DFT-r2SCAN run on Sc4OsCu2Ga [R-3m] finished: formation energy from the elements = -0.47 eV per atom
DFT-r2SCAN run on erbium pyrosilicate (Er2Si2O7) [P21/c] finished: one-dimensional rms displacement of Er atoms at 298 K = 0.067 Å, one-dimensional rms displacement of Si atoms at 298 K = 0.063 Å, one-dimensional rms displacement of O atoms at 298 K = 0.088 Å
DFT-r2SCAN run on Ti2PtN [Cmcm] finished: L* value = 79, colour parameter a* = -2, yellowness (b*) = 2, CIE 1976 a,b chroma = 3
r2SCAN+U run on vanadyl molybdate (VMoO5) [Cc] finished: largest altermagnetic band splitting = 0.07 eV, avg. altermagnetic splitting ΔE_avg = 0.019 eV, stabilization energy of the best altermagnetic state over the best non-altermagnetic state = 0.2 meV per magnetic atom
r2SCAN with spin–orbit coupling run on TlHgO(PO4) [C2/c] finished: valence-band spin splitting = 0.00 meV, valence-band spin-splitting coefficient α = 0.00 eV Å, conduction-band spin splitting = 0.00 meV, conduction-band spin-splitting constant α = 0.00 eV Å
r2SCAN+rVV10 run on Fm-3m PtIn2(111) on P-6m2 WC(10-11) finished: ideal work of separation (W_sep) = 2.84 J/m2, minimum distance across the interface d_min = 2.37 Å, contact potential difference (CPD) = -0.10 eV
DFT-r2SCAN run on Ag7In2Sn2 [C2/m] finished: electronic DOS at the Fermi energy = 0.33 per eV per atom
DFT-r2SCAN run on ZnSnWO6 [P-31c] finished: bulk modulus B0 = 201 GPa